Simulation summary

[r2SCAN+rVV10] HfTiSe3S in C2 (remark: doubtful: the gap is so narrow that the bands may be inverted): hole conductivity effective mass (directional harmonic mean) = 0.226 m₀
[PBEsol] CdZn2STe2 in I-4m2, +3% uniaxial strain along [001], other dimensions held: lowest Γ-point phonon frequency excluding acoustic modes (imaginary reported as negative) = 39.84 cm-1
[r2SCAN shifted to the HSE06 gap + spin-orbit coupling] Mg3BiSb in P21/m: zero-frequency electronic refractive index = 3.28, optical dielectric constant = 10.7, real part of the complex refractive index at 589 nm = 4.02, long-wavelength Δn = 0.093, Δn at 589 nm = 0.203, absorption threshold for vertical transitions at α = 1 μm⁻¹ = 1.13 eV
[r2SCAN] Rb3CrH6 in Fm-3m: Vzz(Cr) = 0.00 ×10²¹ V/m², Vzz(H) = 0.75 ×10²¹ V/m², (Vxx − Vyy)/Vzz at the H site = 0.00, magnitude of CQ(H) = 0.052 MHz, maximum hydrogen nuclear quadrupole resonance (NQR) frequency = 0.039 MHz